Simulation summary

crystal & space group & theory & result \\
\hline
Ti2TaLi & P4/mmm, tetragonal & PBEsol & volume of the unit cell 70.35 Å³; number of atoms in the cell 4; volume per atom 17.59 Å³ \\
Ge2SiC & P-4m2 & SOGGA11 & volume of the unit cell (Z = 1) 64.84 Å³ \\
RhAl5 & Amm2, orthorhombic & PBEsol & volume of the unit cell 181.2 Å³; number of atoms in the cell 12; volume per atom 15.10 Å³ \\
BaHo2ZnO5 & I4/mcm, tetragonal & PBE & volume of the unit cell 494.3 Å³; number of formula units Z 4; volume per atom 13.73 Å³ \\
Zr2TiMoZn2 & Cmmm & PBEsol & volume of the unit cell 203.8 Å³; number of atoms in the cell 12 \\
Ba3Zn2Sb4 & C2/m & PBEsol & volume of the unit cell 578.8 Å³; number of formula units Z 2; volume per atom 32.16 Å³ \\
Nb2In7C & R-3m, rhombohedral & r2SCAN & volume of the unit cell (hexagonal axes, Z = 3) 659.4 Å³; volume per atom 21.98 Å³ \\
Nd2SnTe & I41/amd, tetragonal & r2SCAN & volume of the unit cell (Z = 4) 524.2 Å³ \\